DFT results

r²SCAN run on Au7 Ba1 Cu5 (space group Imm2) finished: Ba 5d PDOS at EF (states/eV/Ba atom) = 0.28, Cu 3d PDOS at EF (states/eV/Cu atom) = 0.078, Au 5d PDOS at EF (states/eV/Au atom) = 0.058
r²SCAN run on In1 Ni12 Sn3 (space group P4/mmm) finished: Js = 0.085 T, degree of spin polarisation at the Fermi energy = -67 %
r²SCAN+rVV10 run on KFe4HC13O13 (space group Cc) finished: abs(CQ) for H = 0.049 MHz, maximum hydrogen nuclear quadrupole resonance (NQR) frequency = 0.046 MHz
r²SCAN+rVV10 run on cubic CaS (100) grown on InSe (0001) (P6₃/mmc) finished: separation work = 0.268 J/m2, shortest film–substrate distance = 3.40 Å, interface dipole barrier = -0.190 eV